Computed values

Task: estimate the Hartree-Fock result for Zr$_2$FeLiO$_6$ (R3, No. 146).
Answer: cell volume V (hexagonal axes, 30 atoms) 353.5 Å³

Q: What does BLYP give for SnZn$_2$SiP$_4$ (I$\bar{4}$, No. 82)?
A: The cell volume V (16 atoms) is 364.9 Å³.

Task: estimate the DFT (r2SCAN) result for Pt$_7$YSi$_2$ (I4/mmm, No. 139).
Answer: cell volume V (Z = 2) 323.2 Å³

Q: What does DFT (r2SCAN) give for Cu$_4$PdMn (C2/m, No. 12)?
A: The cell volume V is 151.6 Å³, the number of formula units Z is 2 and the volume per atom is 12.63 Å³.

Q: What does PBE+U give for LiPtVO4 (Imma)?
A: The cell volume V is 321.4 Å³ and the number of atoms in the cell is 28.

Q: What does SevenNet-0 (machine-learned potential) give for SnO$_2$ (P4$_2$/nmc, No. 137)?
A: The cell volume V is 72.02 Å³ and the number of atoms in the cell is 6.

Task: estimate the DFT-PBEsol result for MgSnPBi (I2$_1$2$_1$2$_1$, No. 24).
Answer: cell volume V 478.8 Å³ and number of formula units Z 4

Q: What does DFT-PBEsol give for HfZrGe2Sb2 (Imma)?
A: The cell volume V is 489.2 Å³ and the number of formula units Z is 4.